Computed values

| Crystal | Space group | Functional | E$_{mix}$ (ref. InP and AlP, both F-43m) [meV per atom] |
|---|---|---|---|
| Al$_3$InP$_4$ | #215 | PET-OMat-S (machine-learned potential) | 9.606 |